According to DFT-r2SCAN, Pd₂Y₃ (C2/m) has a unit-cell volume (20 atoms) of 495.0 Å³.

At the DFT (LDA) level, S (Cmme) shows a unit-cell volume of 175.9 Å³ and a number of atoms in the cell of 8.

According to PBE+D3(BJ), 2H-WSSe (P6₃mc) has a unit-cell volume (6 atoms) of 111.1 Å³.

At the PBE+U level, V₂TiBa₄O₁₀ (I4/mmm) shows a unit-cell volume (Z = 2) of 477.7 Å³.

According to DFT-PBEsol, WMo₃Mg₄N₈ (Imm2) has a unit-cell volume of 306.6 Å³ and a number of atoms in the cell of 32.

According to SevenNet-0 (machine-learned potential), Ge₂Sb₂Se₂Te₃ (Cm) has a unit-cell volume (Z = 2) of 560.3 Å³.

According to DFT-PBEsol, LiTaO2 (R3m) has a unit-cell volume (hexagonal axes) of 114.4 Å³ and a number of formula units Z of 3.

At the DFT-PBEsol level, TiLuNO₂ (Imma) shows a unit-cell volume of 221.2 Å³ and a number of formula units Z of 4.

According to r2SCAN+rVV10, Ca(HSeO4)2·H2O (P21/c) has a unit-cell volume of 690.6 Å³ and a number of formula units Z of 4.

At the r2SCAN+rVV10 level, Ba₂TeCl₃ (P1) shows a unit-cell volume (12 atoms) of 381.6 Å³.

At the PET-OMAD-S (machine-learned potential) level, Na₄GeO₄ (P1̄) shows a unit-cell volume (18 atoms) of 246.0 Å³.

At the MACE-MPA-0 (machine-learned potential) level, Hf₂BiKO₆ (P4/mmm) shows a unit-cell volume of 140.7 Å³ and a number of formula units Z of 1.

According to DFT-PBEsol, InGa2AlSb4 (I-42m) has a unit-cell volume of 483.0 Å³ and a number of atoms in the cell of 16.

According to DFT-r2SCAN, GaCd₂BiO₆ (R3) has a unit-cell volume (hexagonal axes) of 380.7 Å³ and a number of formula units Z of 3.

At the DFT-r2SCAN level, BeK₂Rb₂As₂ (R3̄m) shows a unit-cell volume (hexagonal axes, Z = 3) of 769.0 Å³ and a volume per atom of 36.62 Å³.

At the DFT (LDA) level, Ga₂InSbAs₂ (P3m1) shows a unit-cell volume of 154.9 Å³ and a number of atoms in the cell of 6.

At the DFT-r2SCAN level, MnPtC₂N₂ (C2/m) shows a unit-cell volume (12 atoms) of 146.9 Å³.

At the PET-MAD-S 1.6+D3(BJ) (machine-learned potential) level, wurtzite InAs (P63mc) shows a unit-cell volume of 112.0 Å³, a number of formula units Z of 2 and a volume per atom of 27.99 Å³.

According to PBEsol+D3(BJ), wurtzite AlAs (P63mc) has a unit-cell volume of 89.39 Å³, a number of formula units Z of 2 and a volume per atom of 22.35 Å³.

At the DFT-r2SCAN level, MgAl2Si2 (P-3m1) shows a unit-cell volume of 95.05 Å³ and a number of formula units Z of 1.

According to PET-OMAD-S (machine-learned potential), AuAg₃Ca₂Si₂S₈ (P2) has a unit-cell volume (16 atoms) of 330.6 Å³.

At the MACE-MPA-0 (a learned potential that was trained on PBE), at its own relaxed structure and not DFT's level, CaCl2-type CaBr₂ (remark: in space group P4_2/mnm) shows a unit-cell volume (Z = 2) of 207.9 Å³.

According to DFT-PBE, CaPt3B (P4mm) has a unit-cell volume of 80.10 Å³ and a number of atoms in the cell of 5.

At the DFT-PBEsol level, Cu₄TaCd (F4̄3m) shows a unit-cell volume of 323.9 Å³ and a number of formula units Z of 4.